[DFT-HSE06] alpha-quartz GeO₂ [P3₁21, trigonal], (V_Ge–F_O) defect complex (remark: F_O–v_Ge(-3) may not be converged; F_O–v_Ge can rearrange into a lower defect; shallow levels aren't counted): lower limit of the stable charge-state range = -3 e